Simulation summary

the Sr-Pt-Ga compound SrPtGa3 (I4mm, No. 107) was studied in r2SCAN, where its ρλ product along [001] equals 17.78 10⁻¹⁶ Ω m².